formula; symmetry; system; method; remark; result
orthorhombic Br1 Eu1 I1; Pnma, #62; calculated at 300 K; r²SCAN+rVV10; -; "phonon thermal conductivity along the a axis 0.87 W/(m K); phonon thermal conductivity along b 0.83 W/(m K); phonon thermal conductivity parallel to c 0.79 W/(m K)"
tetragonal Nb2 Pt3; I4/mmm, #139; -; PET-OMat-S (machine-learned potential); -; lowest zone-centre optic mode frequency (negative when imaginary) 67.87 cm⁻¹
tetragonal Cr1 Cs2 Cu2 S4; P42/mcm, #132; -; r2SCAN meta-GGA; -; "cesium electric field gradient (V_zz) -6.61 ×10²¹ V/m²; cesium electric field gradient (EFG) asymmetry parameter 0.20; Cs quadrupolar coupling constant C_Q (absolute value) 0.548 MHz; frequency of the uppermost Cs NQR line 0.117 MHz; copper electric field gradient (V_zz) 2.05 ×10²¹ V/m²; copper electric field gradient (EFG) asymmetry parameter 0.24"
amorphous Hf12.5Al25O62.5; -; N_i, site-to-site average; HSE06 hybrid DFT; "this method failed its lab check; a learned potential made the glass"; "ε(+1/0) − E_v 1.94 eV; E_c − ε(+1/0) 3.79 eV; ε(0/−1) − E_v 2.41 eV; E_c − ε(0/−1) 3.32 eV; ε(−1/−2) − E_v 3.61 eV; E_c − ε(−1/−2) 2.12 eV"
monoclinic Ge1 O2 Rb2 S1; C2/c, #15; -; r²SCAN+rVV10; -; formation energy -1.7 eV/atom
tetragonal Co1 Rh1 V2; P4/mmm, #123; -; PET-OMat-S (machine-learned potential); -; "elastic stiffness coefficient c44 108.4 GPa; ν_H 0.341; polycrystalline P-wave velocity 5.997 km s⁻¹; polycrystalline shear wave velocity 2.948 km s⁻¹; Θ_D (elastic) 422.1 K"
tetragonal Li1 Np1 Rh2; P4/mmm, #123; -; r2SCAN meta-GGA; -; "plasma energy ħω_p 3.66 eV; Fermi velocity v_F (rms) 3.64 ×10⁵ m/s; bulk resistivity × electron mean free path 15.9 ×10⁻¹⁶ Ω m²; min. plasma freq. 3.15 eV; largest intraband plasma frequency 3.89 eV; resistivity scaling figure of merit ρλ for the best axis 13.8 ×10⁻¹⁶ Ω m²"
tetragonal La1 Mg6 Sc1; P4/mmm, #123; -; r2SCAN meta-GGA; -; "distance between nearest magnesium atoms 3.13 Å; Sc–Mg nearest-neighbor distance 3.13 Å; La–Mg nearest-neighbor distance 3.35 Å"
Y5GaN6; P2/m; -; MACE-MPA-0 (machine-learned potential); without LO-TO splitting; top zone-centre optical mode 556 cm⁻¹
orthorhombic Ba1 Ga4 O7; Pmn21, #31; +1% (001) biaxial strain; DFT (PBEsol); -; calculated minimum vertical band gap 2.776 eV
rhombohedral O3 Sr1 Ti1; R-3c, #167; n-type conduction; HSE06 + SOC; -; "thermopower S with 1e+18 carriers/cm³ at 300 K -596 μV/K; thermopower S with 1e+19 carriers/cm³ at 300 K -399 μV/K; thermopower S with 1e+20 carriers/cm³ at 300 K -212 μV/K; thermopower S with 1e+21 carriers/cm³ at 300 K -76 μV/K"
monoclinic Ga1 In1 O4 Zn1; P2/m, #10; Mg_Zn–Va_In complex, alloy with ordered site occupancy; r2SCAN meta-GGA; "Mg_Zn–v_In(-3) can rearrange into a lower defect; Mg_Zn–v_In can rearrange into a lower defect"; binding energy (positive if bound) for Mg_Zn^0 + Va_In^-3 ⇌ (Mg_Zn–Va_In)^-3 -0.04 eV